## Ta2MnIr3GaGe2 (space group P3m1, No. 156)
r²SCAN results
theoretical density: 12.68 g/cm³
E_compound − E_competing phases: 94 meV per atom
atomisation energy per atom: 6.21 eV per atom
DOS at the Fermi level: 0.41 per eV per atom

## C9H12O4 (space group P-1, No. 2)
r2SCAN+rVV10 results
energy above hull (E_hull): 150 meV per atom
atomisation energy per atom: 4.77 eV per atom
theoretical density: 1.42 g/cm³

## Li6TeO6 (space group R-3)
r2SCAN + SOC results
magnitude of the valence-band spin splitting: 0.00 meV
valence-band spin-splitting coefficient α: 0.00 eV Å
spin splitting of the conduction band: 0.00 meV
spin-splitting coefficient α_CB: 0.00 eV Å

## K2SnP2 (space group Ibam, No. 72)
r2SCAN+rVV10 results
V_zz(P): -8.22 ×10²¹ V/m²
η of the EFG at P: 0.70

## La2Ni2Zn3Al (space group Cm, No. 8)
r²SCAN results
reflectance at 450 nm: 57 %
reflectance at 550 nm: 56 %
reflectance at 633 nm: 54 %
reflectance at 650 nm: 54 %

## BaNpVO6 (space group P312, No. 149)
r²SCAN results
energy above hull (E_hull): 135 meV per atom
atomisation energy per atom: 6.14 eV per atom
theoretical density: 6.08 g/cm³
energy of formation including the spin-orbit interaction: -3.050 eV per atom

## KCoO2 (space group P4/nmm, No. 129), at 300 K
r2SCAN+U results
median free path of the heat carriers: 21 nm
median group velocity v_g of the heat carriers: 2.9 km/s
median relaxation time of heat-carrying phonons: 6.6 ps

## La5Al2Bi (space group I4/mcm, No. 140)
r²SCAN results
Al–Al nearest-neighbor distance: 2.81 angstrom
d_NN(La–Al): 3.26 angstrom
d_NN(La–Bi): 3.48 angstrom

## MoRuIrO6 (space group P3m1)
PBEsol results
total magnetic moment per atom: 0.2 μB per atom

## Sr3Ca4Sn3N2 (space group Cmmm)
r²SCAN results
unscreened free-carrier plasma energy ħω_p: 1.96 eV
minimum unscreened plasma energy over polarizations: 0.52 eV
lowest plasmon energy: 7.44 eV
solar absorptance at zero transmittance: 62 %
luminous transmittance of a 10 nm thick film: 40 %
width of the hyperbolic frequency range: 0.01 eV

## V4CrOs (space group P3m1)
r²SCAN results
shear elastic modulus: 92 GPa
E: 241 GPa

## Sr4CaAu5 (space group P4/mmm, No. 123)
r²SCAN results
average Bader volume of Sr: 19.4 Å³
average Bader volume of Ca: 13.9 Å³
average Bader volume of Au: 35.2 Å³

## BaSr2NbO5 (space group Immm, No. 71)
r²SCAN results
mean Nb spin magnetic moment including the spin polarization it induces: 0.90 μ_B

## AgZnGaSe3 (space group Cm, No. 8)
r2SCAN + SOC results
remark: The undoped crystal's own electrons and holes change the coefficient by 10 μV/K or more up to 10¹⁸ per cm³ at 600 K and up to 10¹⁹ at 900 K, and the second set's often at heavier doping and lower temperature too. Those values, of which some even have their sign reversed, hang on the gap, and on giving electrons and holes the same relaxation time. r2SCAN usually makes a gap too narrow. HSE06 gives these bands a gap of 1.14 eV
intrinsic Seebeck coefficient along the direction of highest electrical conductivity at 600 K: -152 uV/K
intrinsic Seebeck coefficient along the direction of highest electrical conductivity at 900 K: -81 uV/K
Seebeck coefficient S of the undoped material at 600 K along the axis of second-highest conductivity: -446 uV/K
Seebeck coefficient S of the undoped material at 900 K along the axis of second-highest conductivity: -313 uV/K
intrinsic Seebeck coefficient along the least conductive principal axis at 600 K: -488 uV/K
intrinsic Seebeck coefficient along the least conductive principal axis at 900 K: -342 uV/K

## LiTl3Pa2Se6 (space group C2/m, No. 12)
r2SCAN+rVV10 shifted to the HSE06 gap results
theoretical absorption onset energy minus bandgap: 0.30 eV
photon energy at which the direct absorption coefficient reaches 10 μm⁻¹: 4.00 eV
589 nm absorption coefficient due to k-conserving transitions: 0.00 per μm
ideal solar cell efficiency η (thickness L = 0.5 μm, direct absorption): 13.9 %

## LiNbO3-type LiTaO3, F at an interstitial site (F_i), in the growth that favours it most
r2SCAN with HSE06 band edges results
formation energy in the +3 charge state with the Fermi level at the valence band maximum: -2.08 eV
formation energy in the +1 charge state with the Fermi level at the valence band maximum: 0.64 eV
formation energy in the 0 charge state with the Fermi level at the valence band maximum: 3.63 eV
formation energy in the -1 charge state with the Fermi level at the valence band maximum: 5.30 eV